Simulation summary

Mo<sub>2</sub>N deposited on c-BN (001) by r²SCAN -> specific interfacial energy 3.07 J/m²
PtSb deposited on Si (111) by r²SCAN -> specific interfacial energy -0.23 J/m²
CaMg<sub>2</sub> deposited on ZnO (0001) by r²SCAN -> specific interfacial energy -5.63 J/m²
PdGa5 on AlGaN2(000-1) by r²SCAN -> specific interfacial energy 1.35 J/m²
NiSi<sub>2</sub> deposited on Si (111), with interfacial Li by r²SCAN -> specific interfacial energy 0.15 J/m²
EuSi<sub>2</sub> deposited on Si (001), with interfacial Sc by r²SCAN -> specific interfacial energy 0.88 J/m²
Tb on GaAs(001) by r²SCAN -> specific interfacial energy -3.97 J/m²
V on AlSb(001) by r²SCAN -> specific interfacial energy 0.528 J/m²